DFT results

According to DFT (r2SCAN), cubic B1 N3 Ti4 in Pm3̄m, #221 (at the lattice parameters of Zr₄BN₃) has a mean nearest-neighbor separation of 2.328 Å and a ⟨dNN⟩ (Ti site, 6-fold coordination) of 2.328 Å.
According to DFT (PBEsol), hexagonal Co3 Ga1 Mg2(101̄0) in P6₃/mmc, #194 (12.6 Å thick layer) has a mean nearest-neighbor separation of 2.470 Å, a film thickness measured between the outermost atomic centers of 11.29 Å and a shortest nearest-neighbor distance of 2.236 Å.